DFT results

r²SCAN+rVV10 run on germanium(IV) oxide (GeO₂) (P2/m, #10) finished: magnetic moment = 0.00 μB/atom
PET-OMat-S (machine-learned potential) run on Hf2ZrCrC4 (C2/m) finished: lowest zone-center optical phonon frequency (negative if imaginary) = 94.22 1/cm